Calculated properties

trigonal Ce2AgAuSi2 (space group P3m1, #156) by PBEsol+SOC => density of states within about 0.2 eV of the Fermi level 3.053 states/eV per atom, largest spin moment on one atom 0.666 μB, largest orbital moment on one atom, in size 0.510 μB
amorphous Si61Mg28Al11 oxide by r²SCAN+rVV10 (remark: a learned potential made the glass) => electronic dielectric constant 2.43, static dielectric constant 6.01
monoclinic Cr2VS4 (space group C2/m, #12) by DFT (r2SCAN) => rms displacement at 298 K (S, a) 0.077 Å, rms displacement at 298 K (S, b) 0.073 Å, rms displacement at 298 K (S, c) 0.074 Å
ZrCoSn (space group P-62m) by DFT (r2SCAN) => magnetic moment 0.00 μB/atom
hexagonal La2YScO6 (space group P-6m2, #187) by DFT (LDA) => hole mass (harmonic mean over directions) 1.548 m_e, shear modulus (Hill average) 39.86 GPa, Young's modulus (Hill average) 107.6 GPa, elastic constant C11 153.8 GPa, elastic constant C12 103.3 GPa, elastic constant C13 58.46 GPa
palladium monosilicide/CdZnTe2(001) interface by DFT (r2SCAN) => interface energy 0.44 J/m²
orthorhombic Na2Ga2GeS6 (space group Fdd2, #43) by DFT (r2SCAN) => theoretical least direct gap 3.25 eV [measured: band gap = 3.29 eV (orthorhombic)]
CaMnTeO6 (space group P-31c) by hybrid DFT (HSE06) => sizes of the largest moments within atomic spheres (Mn) 2.63 μB
orthorhombic RbBa2TaO5 (space group Immm, #71), +1.6% (010) biaxial strain by DFT (r2SCAN) (remark: without LO-TO splitting) => highest zone-center phonon 672 cm-1
Fr2AmF8 (space group I4/mmm) by DFT (r2SCAN) => mean Bader basin volume (Fr) 40.4 Å³, mean Bader basin volume (Am) 12.9 Å³, mean Bader basin volume (F) 15.7 Å³
tetragonal CaCdF4 (space group P4/mmm, #123) by hybrid DFT (HSE06) => theoretical band gap 6.26 eV
monoclinic Sc2GeTe4 (100) (space group C2/m, #12) by RPBE => adsorption energy of C by RPBE 4.70 eV
monoclinic Ni(SeO3)2 (space group P2_1/c, #14) by r²SCAN+U => strongest infrared line 620 cm-1, strongest infrared line's intensity 1958 km/mol, total infrared intensity 6961 km/mol, highest polar longitudinal frequency 803 cm-1
monoclinic MoTeO6 (space group P2_1, #4) by r²SCAN+U => magnetic moment 0.00 μB/atom
V5Ga2Ge (space group I4/mcm) by DFT (r2SCAN) => largest spin moment within a sphere 1.66 μB
schafarzikite-type ZnSb2O4, interstitial H by DD-RSH-CAM => transition level above valence band (+1/-1) 3.53 eV, transition level below conduction band (+1/-1) 0.82 eV
monoclinic ScTi2Co (space group P2_1/m, #11) by optB88-vdW => density of states within about 0.4 eV of the Fermi level 1.285 states/eV per atom
monoclinic Ba8SbP4 (space group C2/m, #12) by r²SCAN+rVV10 => electrons per atom (filled shells, P 3p) 5.0, band centre from the Fermi level (filled shells, P 3p) -1.48 eV
LiBi3O4I2 (space group Amm2) by DFT (r2SCAN) => electron mass (along b) 0.37 m_e, electron mass (along a) 0.52 m_e, electron mass (along c) 1.8 m_e
orthorhombic Cd2SiAs4 (space group Pnma, #62), vacancy on the As sublattice, Wyckoff position 4c at (0.1, 0.25, 0.96), growth conditions giving the defect its lowest formation energy by r²SCAN with HSE06 band edges (remark: further charges may be stable) => formation energy with Fermi level in mid gap 2.10 eV
hexagonal Sr6MnN5 (space group P6_3/mcm, #193) by DFT (r2SCAN) => shear modulus 32.8 GPa, Young's modulus 84.7 GPa, Poisson ratio 0.29, density 4.37 g/cm³, hydrostatic bulk modulus 68.0 GPa, universal anisotropy index 0.23
CaAgAuGa2 (space group Imm2) by DFT (r2SCAN) => colour CIELAB (L*) 85, colour CIELAB (a*) -4, colour CIELAB (b*) 4, colour CIELAB (C*) 6
orthorhombic Fe5Pt6Al (space group Cmmm, #65) by r²SCAN + SOC => spin magnetisation 1.23 T
Y4ON3 (space group Pm-3m) by DFT (r2SCAN) => wavelength (dip in reflectance) 610 nm, reflectance (dip in reflectance) 1 %